trigonal rubidium potassium chromium iodide (Rb2KCrI6) in P-3m1, no. 164 / r2SCAN / unit cell volume (Z = 1): 487.9 Å³ / volume per atom: 48.79 Å³
orthorhombic Cd2Mg2S3Se in Amm2, no. 38 / PBEsol / unit cell volume: 390.7 Å³ / number of formula units Z: 2
tetragonal CaCuSeF in P4/nmm, no. 129 / r2SCAN / unit cell volume (Z = 2): 130.6 Å³
rhombohedral LiNbO3 in R3c, no. 161 / PET-OMat-S (machine-learned potential) / unit cell volume (hexagonal axes): 331.7 Å³ / number of atoms in the cell: 30
tetragonal La4Ni8AgHgSb6 in I-42m, no. 121 / SevenNet-0 (machine-learned potential) / unit cell volume: 810.9 Å³ / number of atoms in the cell: 40
tetragonal B2PAs in P-4m2, no. 115 / r2SCAN / unit cell volume (4 atoms): 50.56 Å³
trigonal Pt7Pd2 intermetallic in P-31m, no. 162 / r²SCAN+rVV10 / unit cell volume: 135.0 Å³ / number of formula units Z: 1
tetragonal Fe4NiBi2 intermetallic in I4/mcm, no. 140 / PBE / unit cell volume (28 atoms): 472.9 Å³
CeTbSe3 in Fddd / r2SCAN / unit cell volume: 2506 Å³ / number of atoms in the cell: 80
hexagonal BaNi3Zn2 intermetallic in P6/mmm, no. 191 / HSE12s / unit cell volume: 98.96 Å³ / number of atoms in the cell: 6 / volume per atom: 16.49 Å³
orthorhombic molybdenum tungsten oxide (MoWO5) in Amm2, no. 38 / PBEsol / unit cell volume (Z = 2): 182.4 Å³
triclinic LiPbCu15Zn7Sn8S32 in P1, no. 1 / r²SCANh / unit cell volume: 1298 Å³ / number of formula units Z: 1
trigonal titanium niobium vanadium nitride (TiNbV2N4) in P3m1, no. 156 / LDA / unit cell volume (Z = 1): 84.41 Å³
monoclinic cesium strontium zinc sulfide (Cs2SrZn2S4) in C2/m, no. 12 / PBEsol / unit cell volume: 487.2 Å³ / number of formula units Z: 2
monoclinic cadmium iron vanadium oxide (Cd3Fe3VO8) in C2/m, no. 12 / PBE+U / unit cell volume: 377.1 Å³ / number of atoms in the cell: 30
rhombohedral Mg5SSeTe3 in R3m, no. 160 / MACE-MPA-0+D3(BJ) (machine-learned potential) / unit cell volume (hexagonal axes): 882.6 Å³ / number of formula units Z: 3 / volume per atom: 29.42 Å³